Calculated properties

CsTlIn2O4 (I-4) by DD-r2SCANH with spin-orbit coupling → DD-r²SCANH E_g(min. direct) − E_g(fundamental) 0.29 eV